Computed values

formula & symmetry & system & method & remark & result \\
\hline
amorphous Si3N4 gate dielectric on AlGaN (Al content 25%) (0001) & - & - & r²SCAN with dielectric-dependent hybrid r²SCAN band edges & this method missed its lab check & hole barrier -0.89 eV; photoemission threshold 5.70 eV \\
BaZnOSe & P3m1 & at 300 K & r2SCAN & - & cubic forces at classical thermal displacements percent of harmonic 23; four phonon percent of heat carrying phonons scattering 9; tunnelling percent of conductivity 4 \\
Cs2NaLi2Br5 & P1 & -1.5% uniaxial strain along [100] & PBEsol & - & electron effective mass 0.36 m_e \\
LiP5 & Pna21 & conduction electrons & HSE06 + spin-orbit coupling & - & highest power factor over relaxation time (with a coefficient of at least 100 microvolt per K, 300 K) 9.6 ×10¹⁰ W/(m K² s) \\